formula	symmetry	case	functional	maximum power factor divided by relaxation time at 300 K [×10¹⁰ W/(m K² s)]	maximum power factor divided by relaxation time at 600 K [×10¹⁰ W/(m K² s)]	maximum power factor divided by relaxation time at 900 K [×10¹⁰ W/(m K² s)]
La2ReO5 (lanthanum rhenium oxide)	I4/m	electrons	HSE06 + spin-orbit coupling	8.7	15	25